{"formula": "C15 Fe₂Y", "xc": "r2SCAN meta-GGA", "square root of the per-axis mean-square displacement (MSD) of Y at 0 K [Å]": 0.039, "square root of the per-axis mean-square displacement (MSD) of Fe at 0 K [Å]": 0.045}
{"formula": "hexagonal Ba₅Bi₃", "sg": "#193", "xc": "r²SCAN+rVV10", "square root of the per-axis mean-square displacement (MSD) of Ba at 0 K [Å]": 0.047, "square root of the per-axis mean-square displacement (MSD) of Bi at 0 K [Å]": 0.039}
{"formula": "rhombohedral Ba₆N₆ORe₂", "sg": "#148", "xc": "r2SCAN meta-GGA", "square root of the per-axis mean-square displacement (MSD) of Ba at 0 K [Å]": 0.040, "square root of the per-axis mean-square displacement (MSD) of Re at 0 K [Å]": 0.032, "square root of the per-axis mean-square displacement (MSD) of O at 0 K [Å]": 0.069, "square root of the per-axis mean-square displacement (MSD) of N at 0 K [Å]": 0.071}
{"formula": "CrTiTaO6", "sg": "P42nm", "xc": "r²SCAN+U", "square root of the per-axis mean-square displacement (MSD) of Cr at 0 K [Å]": 0.035, "square root of the per-axis mean-square displacement (MSD) of Ti at 0 K [Å]": 0.041, "square root of the per-axis mean-square displacement (MSD) of Ta at 0 K [Å]": 0.030, "square root of the per-axis mean-square displacement (MSD) of O at 0 K [Å]": 0.052}